Simulation summary

1. AlCu$_{5}$ (P2/m, monoclinic): SevenNet-l3i5 (machine-learned potential) conventional cell volume 73.93 Å³, number of atoms in the cell 6
2. MgZn$_{3}$Ge$_{2}$O$_{8}$ (Cm, monoclinic): rigid-ion Morse (force field) conventional cell volume 266.7 Å³, number of formula units Z 2, volume per atom 9.527 Å³
3. CaB$_{2}$O$_{3}$F$_{2}$ (P31m, trigonal): r2SCAN meta-GGA conventional cell volume 73.96 Å³, number of formula units Z 1
4. Au$_{3}$NbSe$_{2}$STe (Cm, monoclinic): PET-OMat-S+D3(BJ) (machine-learned potential) conventional cell volume 430.8 Å³, number of atoms in the cell 16
5. Ba$_{2}$AuS$_{2}$Br (R$\bar{3}$m, rhombohedral): r2SCAN meta-GGA conventional cell volume (hexagonal axes, 18 atoms) 681.9 Å³, volume per atom 37.88 Å³
6. CuS (cupric sulfide) (Fd$\bar{3}$m, cubic): DFT (PBE) conventional cell volume 231.4 Å³, number of atoms in the cell 16, volume per atom 14.46 Å³
7. CrN (chromium mononitride) (P6$_{3}$/mmc, hexagonal): r2SCAN meta-GGA conventional cell volume (4 atoms) 35.36 Å³
8. CaCoIn$_{2}$ (Cmcm, orthorhombic): r2SCAN meta-GGA conventional cell volume (Z = 4) 354.7 Å³
9. NiPd$_{3}$Cu$_{2}$ (P4/mmm, tetragonal): DFT (PBEsol) conventional cell volume (Z = 1) 77.34 Å³, volume per atom 12.89 Å³
10. InGa$_{2}$BP$_{4}$ (R3m, rhombohedral): GFN1-xTB (tight binding) conventional cell volume (hexagonal axes) 497.0 Å³, number of formula units Z 3, volume per atom 20.71 Å³
11. Li$_{2}$GeBr$_{4}$ (I4/mmm, tetragonal): rev-vdW-DF2 conventional cell volume 409.9 Å³, number of formula units Z 2
12. Tl2CdO4 (Fd-3m): r2SCAN meta-GGA conventional cell volume (56 atoms) 852.9 Å³